Compound; Space group; Theory; E_f [eV/atom]
KBa2LaF8; I-4m2, No. 119; r2SCAN; -4.09